orthorhombic Al3RhY2LaSi2 in #38 was studied in r²SCAN, where its main component V_zz of the EFG tensor at La equals -3.24 ×10²¹ V/m², its EFG asymmetry (La) equals 0.61, its absolute value of eQV_zz/h at the lanthanum nucleus equals 16.1 MHz, its La NQR frequency ν_NQR (highest line) equals 3.32 MHz, its main component V_zz of the EFG tensor at Y equals 2.38 ×10²¹ V/m² and its EFG asymmetry (Y) equals 0.17.

Within r²SCAN, the (001) surface of Sr6Mg7H26 in C2/m (ending in Sr over 2 H, from the bulk band edges) is found to have a conduction band minimum below the vacuum level of 1.26 eV.